| compound | space group | system | theory | remark | result |
|---|---|---|---|---|---|
| Cd2IrSr2 | #12 | - | HSE | - | volume 29.0 Å³/atom |
| C0.38B0.34Si0.28 glass (mass density 2.035 g cm⁻³) | - | - | r2SCAN+rVV10 | a learned potential made the glass | Young's modulus of elasticity 155.976 GPa; avg. bond length 1.825 Å; formation energy 0.362 eV/atom; pressure (p) -5.904 GPa |
| monoclinic Nb6C5 | C2/m | (131) surface | r²SCAN | on (131), with the saddle 0.07 eV below the gas | dissociative adsorption barrier of gas-phase H2O (r2SCAN) 0.00 eV |
| LiNaP2O6 | #15 | - | r²SCAN | - | average Bader volume of Na 7.8 Å³; average Bader volume of Li 3.2 Å³; average Bader volume of P 2.9 Å³; average Bader volume of O 16.3 Å³ |
| GeF2 | #19 | - | r2SCAN, static, by perturbation theory | - | maximum static SHG coefficient for parallel polarizations 0.28 pm/V; static Kurtz–Perry effective NLO coefficient d_KP 0.2049 pm/V |
| CuCd2(PO4)2 | P-1 | - | r²SCAN | without LO-TO splitting | highest phonon wavenumber at q = 0 (without LO–TO splitting) 1067 cm-1 |
| Ag4Mg5 | #139 | - | r²SCAN | - | occupation n_4d per Ag atom 9.9; silver 4d band centre (filled states only, Fermi level at zero) -5.31 eV |
| Co4Ga3Al | P4/mmm | (100) surface, ending in half a plane of Co over Ga3Al | r²SCAN | - | work function φ 4.38 eV |
| GaSbO4(010) surface | #65 | outermost layer O, subsurface GaSbO2, from the bulk band edges | HSE | - | surface electron affinity (EA) 6.02 eV |
| C6H6BiCl4N3 | P-1 | - | r2SCAN+rVV10 | - | calculated E_g 3.10 eV |
| Zr3Sc4O12 | #2 | temperature: 300 | r²SCAN | - | κ_ph ∥ c (300 K, BTE, r2SCAN) 3.80 W/(m·K) |
| Ti6C2ON3 | C2/m | - | r²SCAN | - | occupation n_3d per Ti atom 2.6; titanium 3d band centre (filled states only, Fermi level at zero) -3.86 eV; occupation n_2p per C atom 3.4; carbon 2p band centre (filled states only, Fermi level at zero) -3.98 eV; occupation n_2p per O atom 5.0; oxygen 2p band centre (filled states only, Fermi level at zero) -6.51 eV |
| Al7Fe5Sc | #44 | - | r²SCAN | - | volume scaling exponent of the magnetic moment 1.02; hydrostatic bulk modulus 127 GPa |
| Ta2CuBa3O9 | #12 | - | r²SCAN | - | E_form -2.96 eV/atom |
| Ir2VTa | #107 | - | r²SCAN | doubtful | energy difference ΔE with respect to the P4/mmm arrangement having 0% dissimilar-atom pairs 10.87 meV atom⁻¹ |
| Co5MnP | #123 | - | r²SCAN | doubtful | lowest zone-centre optic mode frequency (negative when imaginary) 53.99 cm-1 |